We ran r²SCAN on YNiCu2Ga (#44) and found that its interband ε2 (0.5 eV) is 114, its interband ε2 (0.75 eV) is 65, its interband ε2 (1 eV) is 36, its interband ε2 (1.25 eV) is 23, its interband ε2 (1.5 eV) is 18 and its interband ε2 (2 eV) is 14.
When Na3NpHf2N6 (#12) is calculated with r²SCAN, the electron mass (at 11° from c) is 11 m_e, the electron mass (at 11° from the normal to the bc plane) is 27 m_e and the electron mass (along b) is 33 m_e.